{"compound": "Tl2U2ZrSe6", "space_group": "C2/m", "method": "r2SCAN+rVV10", "DOS at the Fermi level [per eV per atom]": 0.066}